DFT results

ScAg6Si2 in P4/mmm; DFT (r2SCAN); Drude plasma energy ħΩ_p: 5.04 eV; RMS Fermi velocity: 7.03 ×10⁵ m/s; product of resistivity and mean free path: 14.4 ×10⁻¹⁶ Ω m²; lowest plasma frequency ω<sub>p</sub>: 4.86 eV; maximum Drude plasma frequency: 5.38 eV; resistivity scaling figure of merit ρλ for the best axis: 13.4 ×10⁻¹⁶ Ω m²